[BEEF-vdW] MnLa₄OS₆ (No. 186), N dopant on an O site (N_O), 1 in 4 (remark: not the ground state): net spin magnetic moment per cell = 19 Bohr magnetons, highest spin magnetic moment among all atomic sites = 4.205 Bohr magnetons
[DFT (r2SCAN)] CsNa2TaS4 (I-42m), Pb substituting for Na, 1 in 8: net spin magnetic moment per cell = 1 Bohr magnetons, highest spin magnetic moment among all atomic sites = 0.303 Bohr magnetons
[DFT (PBEsol)] ScNbO₄ (scandium niobate) (No. 30), Hf dopant on a Nb site (Hf_Nb), 1 in 4: net spin magnetic moment per cell = 1 Bohr magnetons, highest spin magnetic moment among all atomic sites = 0.189 Bohr magnetons
[DFT (PBEsol)] RbAg₃Se₂ (rubidium silver selenide) (No. 164), Br dopant on a Se site (Br_Se), 1 in 12: net spin magnetic moment per cell = 0.998 Bohr magnetons, highest spin magnetic moment among all atomic sites = 0.167 Bohr magnetons